First-principles data

crystal, symmetry, functional, result
Sc3O3(AsO4), R3m, DFT (r2SCAN), 2p-projected electron count per O site in the occupied bands 5.0; mean energy of the filled oxygen 2p states measured from the valence band edge -1.82 eV
RhPt, I41/amd, DFT (r2SCAN), 4d-projected electron count per Rh site in the occupied bands 8.2; normalized first moment of the occupied Rh 4d projected density of states about EF -2.91 eV; 5d-projected electron count per Pt site in the occupied bands 8.9; normalized first moment of the occupied Pt 5d projected density of states about EF -3.82 eV
Hf2TiC2, C2/m, DFT (r2SCAN), 5d-projected electron count per Hf site in the occupied bands 2.9; 3d-projected electron count per Ti site in the occupied bands 2.7; normalized first moment of the occupied Ti 3d projected density of states about EF -2.03 eV; 2p-projected electron count per C site in the occupied bands 3.4; normalized first moment of the occupied C 2p projected density of states about EF -3.26 eV
K2GeSe3, P-1, r2SCAN+rVV10, 3p-projected electron count per K site in the occupied bands 6.0; mean energy of the filled potassium 3p states measured from the valence band edge -13.01 eV; 4s-projected electron count per Ge site in the occupied bands 1.3; mean energy of the filled germanium 4s states measured from the valence band edge -9.08 eV; 4p-projected electron count per Ge site in the occupied bands 2.3; 4p-projected electron count per Se site in the occupied bands 4.8
ScZnIn2, Cmcm, DFT (r2SCAN), 5p-projected electron count per In site in the occupied bands 2.5; normalized first moment of the occupied In 5p projected density of states about EF -3.30 eV
NbS4I, C2/c, r2SCAN+rVV10, 4d-projected electron count per Nb site in the occupied bands 4.0; 3p-projected electron count per S site in the occupied bands 4.2; normalized first moment of the occupied S 3p projected density of states about EF -4.06 eV; 5p-projected electron count per I site in the occupied bands 5.1; normalized first moment of the occupied I 5p projected density of states about EF -2.04 eV
C5H6F6O2, P1, r2SCAN+rVV10, 2p-projected electron count per F site in the occupied bands 5.3; mean energy of the filled fluorine 2p states measured from the valence band edge -4.92 eV
Ba4SbOTe, Cmcm, r2SCAN+rVV10, 2p-projected electron count per O site in the occupied bands 5.3; normalized first moment of the occupied O 2p projected density of states about EF -4.33 eV; 5s-projected electron count per Te site in the occupied bands 1.9; normalized first moment of the occupied Te 5s projected density of states about EF -12.18 eV; 5p-projected electron count per Te site in the occupied bands 5.3; normalized first moment of the occupied Te 5p projected density of states about EF -3.92 eV
Ca4BiSbS, I4mm, r2SCAN+rVV10, 6s-projected electron count per Bi site in the occupied bands 1.8; mean energy of the filled bismuth 6s states measured from the valence band edge -9.97 eV; 6p-projected electron count per Bi site in the occupied bands 4.9; mean energy of the filled bismuth 6p states measured from the valence band edge -1.36 eV; 5s-projected electron count per Sb site in the occupied bands 1.8; mean energy of the filled antimony 5s states measured from the valence band edge -8.42 eV
shandite-type Co3InSnS2, -, DFT (r2SCAN), 3d-projected electron count per Co site in the occupied bands 7.9; normalized first moment of the occupied Co 3d projected density of states about EF -1.98 eV; 5s-projected electron count per In site in the occupied bands 1.3; normalized first moment of the occupied In 5s projected density of states about EF -5.89 eV; 5p-projected electron count per In site in the occupied bands 2.0; 5s-projected electron count per Sn site in the occupied bands 1.5
YPdZn, P-62m, DFT (r2SCAN), 4d-projected electron count per Y site in the occupied bands 2.2; normalized first moment of the occupied Y 4d projected density of states about EF -2.36 eV; 4d-projected electron count per Pd site in the occupied bands 9.4; normalized first moment of the occupied Pd 4d projected density of states about EF -3.54 eV; 3d-projected electron count per Zn site in the occupied bands 10; normalized first moment of the occupied Zn 3d projected density of states about EF -7.27 eV
La4RuRh, P21/c, DFT (r2SCAN), 5d-projected electron count per La site in the occupied bands 2.0; normalized first moment of the occupied La 5d projected density of states about EF -1.84 eV; 4f-projected electron count per La site in the occupied bands 0.2; normalized first moment of the occupied La 4f projected density of states about EF -2.00 eV; 4d-projected electron count per Ru site in the occupied bands 7.4; normalized first moment of the occupied Ru 4d projected density of states about EF -2.14 eV
mercury(II) molybdate, C2/c, DFT (r2SCAN), 5d-projected electron count per Hg site in the occupied bands 9.7; mean energy of the filled mercury 5d states measured from the valence band edge -4.89 eV; 4d-projected electron count per Mo site in the occupied bands 3.4; mean energy of the filled molybdenum 4d states measured from the valence band edge -4.03 eV; 2p-projected electron count per O site in the occupied bands 4.8; mean energy of the filled oxygen 2p states measured from the valence band edge -2.56 eV
MgTaPd14, P4/mmm, DFT (r2SCAN), 5d-projected electron count per Ta site in the occupied bands 3.5; normalized first moment of the occupied Ta 5d projected density of states about EF -3.50 eV; 4d-projected electron count per Pd site in the occupied bands 9.3; normalized first moment of the occupied Pd 4d projected density of states about EF -2.69 eV
iron diboride, Pmmn, DFT (r2SCAN), 3d-projected electron count per Fe site in the occupied bands 6.8; normalized first moment of the occupied Fe 3d projected density of states about EF -2.94 eV; 2p-projected electron count per B site in the occupied bands 2.4; normalized first moment of the occupied B 2p projected density of states about EF -5.55 eV
CaLaSn6, P4/mmm, DFT (r2SCAN), 5d-projected electron count per La site in the occupied bands 2.4; normalized first moment of the occupied La 5d projected density of states about EF -2.94 eV; 4f-projected electron count per La site in the occupied bands 0.2; normalized first moment of the occupied La 4f projected density of states about EF -1.33 eV; 5s-projected electron count per Sn site in the occupied bands 1.6; normalized first moment of the occupied Sn 5s projected density of states about EF -7.04 eV
calcium bismuth titanate, Cmc21, DFT (r2SCAN), 2p-projected electron count per O site in the occupied bands 5.0; mean energy of the filled oxygen 2p states measured from the valence band edge -2.43 eV
Sr3Pd20P6, Fm-3m, DFT (r2SCAN), 4d-projected electron count per Pd site in the occupied bands 9.3; normalized first moment of the occupied Pd 4d projected density of states about EF -3.22 eV; 3p-projected electron count per P site in the occupied bands 3.6; normalized first moment of the occupied P 3p projected density of states about EF -5.34 eV
HfTa3Ga2, Fmm2, DFT (r2SCAN), 5d-projected electron count per Hf site in the occupied bands 3.1; normalized first moment of the occupied Hf 5d projected density of states about EF -2.09 eV; 5d-projected electron count per Ta site in the occupied bands 4.0; normalized first moment of the occupied Ta 5d projected density of states about EF -1.99 eV; 4s-projected electron count per Ga site in the occupied bands 1.0; normalized first moment of the occupied Ga 4s projected density of states about EF -7.44 eV
La2CSe, R-3m, DFT (r2SCAN), 5d-projected electron count per La site in the occupied bands 1.9; 4f-projected electron count per La site in the occupied bands 0.2; normalized first moment of the occupied La 4f projected density of states about EF -1.22 eV; 2p-projected electron count per C site in the occupied bands 3.3; normalized first moment of the occupied C 2p projected density of states about EF -0.64 eV; 4p-projected electron count per Se site in the occupied bands 4.7
CaPdAgZn, R3m, DFT (r2SCAN), 4d-projected electron count per Pd site in the occupied bands 9.7; normalized first moment of the occupied Pd 4d projected density of states about EF -2.91 eV; 4d-projected electron count per Ag site in the occupied bands 9.9; normalized first moment of the occupied Ag 4d projected density of states about EF -5.25 eV; 3d-projected electron count per Zn site in the occupied bands 10; normalized first moment of the occupied Zn 3d projected density of states about EF -7.40 eV
Fr5AgBi2, R-3m, r2SCAN+rVV10, 4d-projected electron count per Ag site in the occupied bands 9.9; mean energy of the filled silver 4d states measured from the valence band edge -4.11 eV; 6s-projected electron count per Bi site in the occupied bands 1.8; mean energy of the filled bismuth 6s states measured from the valence band edge -9.64 eV; 6p-projected electron count per Bi site in the occupied bands 4.6; mean energy of the filled bismuth 6p states measured from the valence band edge -0.75 eV
Ba2Cu2CoAmO7, Pmm2, r2SCAN+U, 6d-projected electron count per Am site in the occupied bands 1.3; normalized first moment of the occupied Am 6d projected density of states about EF -4.51 eV; 5f-projected electron count per Am site in the occupied bands 6.1; normalized first moment of the occupied Am 5f projected density of states about EF -1.12 eV; 2p-projected electron count per O site in the occupied bands 5.1; normalized first moment of the occupied O 2p projected density of states about EF -3.29 eV
Sc2IrIn8, P4/mmm, DFT (r2SCAN), 5p-projected electron count per In site in the occupied bands 2.1; normalized first moment of the occupied In 5p projected density of states about EF -3.65 eV